DFT results

formula & space group & theory & result \\
\hline
Ta$_2$Sc$_6$C$_7$ & Fm$\bar{3}$m & r²SCAN & cell volume V (Z = 4) 769.2 Å³ \\
PdPt$_4$Fe$_5$ & Pmmm & EAM (force field) & volume of the conventional unit cell (Z = 1) 129.1 Å³; volume per atom 12.91 Å³ \\
CuGeAs$_2$ & I$\bar{4}$2d & r²SCAN & unit cell volume (16 atoms) 340.5 Å³ \\
Ta$_3$MnLi$_2$O$_8$ & R3m & PET-OMat-S (machine-learned potential) & cell volume (hexagonal axes) 492.1 Å³; number of atoms in the cell 42 \\
Ti$_3$O$_5$ & C2/m & r²SCAN & unit-cell volume (32 atoms) 346.9 Å³ \\
BaO & F-43m & r²SCAN & conventional cell volume 208.0 Å³; number of formula units Z 4 \\
LiBGeO$_4$ & I$\bar{4}$ & LDA & conventional cell volume 137.1 Å³; number of atoms in the cell 14 \\
Be$_3$Sb$_2$P$_4$ & P$\bar{1}$ & r2SCAN+rVV10 & unit cell volume 1393 Å³; number of formula units Z 8 \\
AlHg$_2$CuTe$_3$Se & Pc & PBEsol & conventional cell volume 464.6 Å³; number of atoms in the cell 16; volume per atom 29.04 Å³ \\
AgCaSe$_2$ & P4/mmm & PBEsol & unit cell volume (Z = 1) 90.63 Å³ \\
MoVGe$_4$ & P2$_1$/m & PBEsol & unit cell volume 182.7 Å³; number of atoms in the cell 12 \\
MnNa$_2$TeO$_6$ & P2$_1$/c & r²SCAN & volume of the conventional unit cell (Z = 2) 207.0 Å³ \\
ScInN$_2$ & C2/m & PET-OMat-S (machine-learned potential) & unit cell volume 196.7 Å³; number of formula units Z 4 \\
Na$_3$As & P6$_3$/mmc & PBEsol+D4 & unit cell volume 195.0 Å³; number of atoms in the cell 8 \\
PtHfS$_3$Se & P3m1 & HSE06+D3(BJ) & unit-cell volume 120.7 Å³; number of atoms in the cell 6 \\
AlPd$_3$ & Pm$\bar{3}$m & vdW-DF & volume of the unit cell 62.72 Å³; number of atoms in the cell 4 \\
Sn$_8$In$_2$CaSr & C2/m & LDA & unit cell volume 647.5 Å³; number of formula units Z 2; volume per atom 26.98 Å³ \\
AlB2-type ScB$_2$ & - & r²SCAN & unit-cell volume 30.15 Å³; number of formula units Z 1 \\
Sc$_3$SiSe$_2$ & C2/c & r²SCAN & conventional cell volume (24 atoms) 491.8 Å³ \\
Sc$_2$Ca$_2$O$_5$ & P4/mmm & rigid-ion Morse (force field) & unit cell volume 124.8 Å³; number of formula units Z 1 \\
PaCr$_{15}$LaSr$_{15}$O$_{64}$ & P$\bar{4}$ & r²SCAN & unit cell volume 1344 Å³; number of formula units Z 1 \\
CaCuO2 & P4/mmm & r²SCAN & volume of the conventional unit cell (4 atoms) 46.51 Å³ \\
AlAu$_5$ & P4/mmm & r²SCAN & cell volume 103.1 Å³; number of formula units Z 1; volume per atom 17.19 Å³ \\
Zr$_2$Mn$_7$S$_{11}$ & C2/m & r2SCAN+rVV10 & unit cell volume 757.6 Å³; number of formula units Z 2; volume per atom 18.94 Å³ \\
Sr2PtAl2Ga & P-6m2 & r²SCAN & unit-cell volume 154.9 Å³; number of formula units Z 1 \\
PtNa$_2$Te & Cmcm & rev-vdW-DF2 & volume of the conventional unit cell (16 atoms) 381.0 Å³ \\
Ti$_2$PbBaO$_6$ & Pmm2 & r²SCAN & unit cell volume (Z = 1) 129.7 Å³; volume per atom 12.97 Å³ \\
MgCdSSe & P3m1 & PBEsol & unit-cell volume 203.6 Å³; number of formula units Z 2 \\
GaTlTe$_2$ & I4/mcm & r2SCAN+rVV10 & unit cell volume 489.9 Å³; number of formula units Z 4 \\
Sn$_3$Ag$_5$Co$_4$ & P3m1 & PBEsol & cell volume 187.1 Å³; number of formula units Z 1; volume per atom 15.59 Å³ \\
CsCl-type CaTl & Pm-3m & r2SCAN+rVV10 & unit-cell volume 56.18 Å³; number of atoms in the cell 2 \\
SbTeSe & C2/m & r²SCAN & cell volume V (Z = 4) 382.4 Å³ \\